First-principles data

## Sr2PtO3 [Immm, No. 71], holes
HSE06 with spin–orbit coupling results
Seebeck coefficient S at T = 600 K and doping concentration 1e+18 cm⁻³: 770 μV K⁻¹
Seebeck coefficient S at T = 600 K and doping concentration 1e+19 cm⁻³: 571 μV K⁻¹
Seebeck coefficient S at T = 600 K and doping concentration 1e+20 cm⁻³: 373 μV K⁻¹
Seebeck coefficient S at T = 600 K and doping concentration 1e+21 cm⁻³: 172 μV K⁻¹